Simulation summary

(010)-oriented HTB-FeF3 surface
functional: r²SCAN+U
surface energy: 0.52 J m⁻²

(111)-oriented L12 TiIr3 surface (space group Pm-3m, cubic), film 4.4 angstroms in thickness
functional: LDA
remark: doubtful: it includes the strain energy of another functional's geometry
surface energy: 2.83 J m⁻²

Cs3Y2Br9 (space group R-3c), (10-11) surface, ending in Br (out of CsBr2) over Br, CsBr (out of CsBr2) and Y
functional: r²SCAN+rVV10
surface energy: 0.21 J m⁻²

NbW2 (space group P-3m1), (10-10) surface, 7.8 Å film
functional: MS-B86bl
remark: doubtful: it includes the strain energy of another functional's geometry
surface energy: 3.40 J m⁻²

(101)-oriented Co1 Ge1 Sc1 surface (space group Pnma, orthorhombic), NSP calculation
functional: GGA-PBEsol
surface energy: 1.53 J m⁻²

(110)-oriented Cu2 Ir1 Re2 Rh1 S8 surface (space group I-42m, tetragonal)
functional: r²SCAN
remark: may be polar
surface energy: 1.05 J m⁻²

(111)-oriented As2 O5 surface (space group P41212, tetragonal)
functional: r²SCAN+rVV10
surface energy: 1.03 J m⁻²

Cd3Se2S (space group Cmc21), (310) surface
functional: r²SCAN+rVV10
surface energy: 0.46 J m⁻²

(001)-oriented F4 O5 Sr3 Ti2 surface (space group I4/mmm, tetragonal), terminated by half a layer of F, with Sr beneath
functional: r²SCAN
surface energy: 1.00 J m⁻²

(331)-oriented O1 Yb1 surface (space group Fm-3m, cubic)
functional: r²SCAN+rVV10
surface energy: 1.72 J m⁻²

(010)-oriented Ge1 Se1 surface (space group Imm2, orthorhombic), film 15.8 angstroms in thickness
functional: r²SCAN+rVV10
surface energy: 0.31 J m⁻²

(301)-oriented B2 Ta2 W1 surface (space group P4/mbm, tetragonal)
functional: r²SCAN
surface energy: 3.75 J m⁻²

(100)-oriented FeSi-type TcSi surface
functional: r²SCAN
surface energy: 2.54 J m⁻²

(010)-oriented Co2 Ge4 Hf3 surface (space group C2/m, monoclinic), film 7.9 angstroms in thickness
functional: HSEsol
remark: doubtful: it includes the strain energy of another functional's geometry
surface energy: 1.46 J m⁻²

(100)-oriented Al1 Pt2 surface (space group Pnma, orthorhombic), Pt-terminated, with Pt and Al beneath
functional: r²SCAN
surface energy: 1.99 J m⁻²

(130)-oriented CrB-type TaB surface
functional: GGA-PBEsol
surface energy: 3.85 J m⁻²

(01-18)-oriented Ac2 Ag1 As2 Mg1 Sb1 surface (space group R3m, rhombohedral)
functional: r²SCAN+rVV10
surface energy: 0.75 J m⁻²

(10-10)-oriented Al2 Ca1 O4 surface (space group P6322, hexagonal)
functional: r²SCAN
remark: perhaps lowered by a distortion
surface energy: 1.15 J m⁻²

(110)-oriented half-Heusler ScPtSn surface, film 4.5 angstroms in thickness
functional: GGA-PBEsol
surface energy: 1.38 J m⁻²

(100)-oriented Pt1 Ta4 surface (space group I4/m, tetragonal), film 7.1 angstroms in thickness
functional: TM
remark: doubtful: it includes the strain energy of another functional's geometry
surface energy: 2.94 J m⁻²

(123)-oriented Bi6 Ca5 Cl12 O8 surface (space group Immm, orthorhombic)
functional: r²SCAN
surface energy: 0.53 J m⁻²

(010)-oriented S12 Zr7 surface (space group P-1, triclinic), terminated by 2 S, with 2 S and 4 Zr beneath
functional: r²SCAN
surface energy: 0.61 J m⁻²

AgPdGaO4 (space group Imma), (110) surface, ending in half a plane of Ag over 2 O
functional: r²SCAN
surface energy: 1.11 J m⁻²

(0001)-oriented Co4 Ni3 surface (space group P63/m, hexagonal), film 4.0 angstroms in thickness
functional: HSEsol
remark: doubtful: it includes the strain energy of another functional's geometry
surface energy: 1.96 J m⁻²